- Hf3BN in P21/m: r²SCAN net moment 0.00 μB/formula unit
- Cu3MgO4 in No. 2: r²SCAN magnetic moment 0.00 μB per formula unit
- Ca2PF in No. 10: r²SCAN magnetic moment 0.00 μB/formula unit
- Y2Ta3Si2B2 in No. 14: PBE magnetic moment per formula unit 0.00 μB
- TbTlSe2 in No. 166: PBEsol+U+SOC (remark: other calculations of this phase find no net moment) total spin moment 5.94 μB/formula unit
- LiHfSn in P63/mmc: r²SCAN magnetic moment per formula unit 0.00 μB
- MnSeO3 (manganese selenite) in No. 62: r2SCAN+U magnetic moment 0.00 μB per formula unit
- Sr2InSbO6 in P21/c: HSE06 net moment per formula unit 0.00 μB
- PbHfS3 in Pnma: r2SCAN+rVV10 total magnetic moment per formula unit 0.00 μ_B
- Nb5B3 in No. 10: r²SCAN total magnetic moment per formula unit 0.00 μ_B
- SrCrO2 in No. 123: PBEsol M_tot 0.00 μB per formula unit
- BaCr2(P2O7)2 in No. 2: r2SCAN+U total spin moment 0.00 μB/formula unit
- alpha-nickel molybdate: SOGGA magnetic moment 2.00 μB per formula unit
- Na2CuNbS4 in No. 111: r²SCAN net magnetic moment 0.00 μB per formula unit
- hollandite-type manganese dioxide: r²SCAN (remark: not the ground state) total spin moment 3.0 μB per formula unit
- Ni3SnN in No. 221: r2SCAN+rVV10 net moment 0.00 μB/formula unit
- MgBe2H6 in No. 72: r²SCAN total spin moment 0.00 μB per formula unit
- KNaMnO2 in No. 66: r2SCAN+U magnetic moment per formula unit 0.00 μB
- Ca4YScN4 in No. 164: r²SCAN total spin moment 0.00 μB per formula unit
- Mg5Be2B12 in No. 10: PBE total spin moment 0.00 μB per formula unit
- Sr3VCrO6 in No. 15: r²SCAN (remark: another spin order may be lower) net magnetic moment 1.00 μB per formula unit
- perovskite rubidium manganese fluoride in No. 221: PBEsol (remark: not the ground state) magnetic moment 5.0 μB/formula unit
- ScTiSbO6 in P21/c: r2SCAN+rVV10 net magnetic moment 0.00 μB per formula unit
- Ga3Si2HSe3 in No. 164: r2SCAN+rVV10 net magnetic moment 0.00 μB/formula unit
- Sc3SnN2 in No. 194: r2SCAN+rVV10 total magnetic moment 0.00 μB per formula unit
- LiCrSi2O6 in No. 15: r2SCAN+U (remark: the magnetic order is undecided) M_tot 0.00 μB per formula unit
- K2NiF4-type Eu2TiO4: r²SCAN magnetic moment per formula unit 13.91 μB
- Hf5IrSb2 in No. 140: r²SCAN magnetic moment 0.00 μB per formula unit
- Ni3P2 in No. 12: r²SCAN net magnetic moment 0.00 μB per formula unit
- Mn2Ni3Zn in No. 123: vdW-DF2 total magnetic moment per formula unit 8.66 μ_B
- W4ReSi10 in No. 87: r²SCAN net moment 0.00 μB/formula unit
- Ti3IrN in Cmcm: PBEsol magnetic moment 0.00 μB per formula unit